Calculated properties

With r2SCAN+U, we obtain for monoclinic B1 Ca1 H3 Ni1 O10 P2 [C2/c] an energy above hull of 0.0 meV/atom and a density of 3.16 g/cm³. With r2SCAN, we obtain for orthorhombic La2 Pd1 Sn6 [Amm2] an interband ε2 (3 eV) of 16 and an interband ε2 (5 eV) of 7.6.